Compound  Space group  Theory  Cell volume (10 atoms) [Å³]
IrUSi$_{3}$  #107  DFT (r2SCAN)  171.0